Calculated properties

DFT-r2SCAN run on CaSc4O6(0 2 5) surface [Cmcm, orthorhombic] finished: surface energy γ = 1.17 J/m2
DFT-r2SCAN run on Hf15VO32(1 -1 1) surface [P1, triclinic] (remark: may be polar) finished: surface energy γ = 1.54 J/m2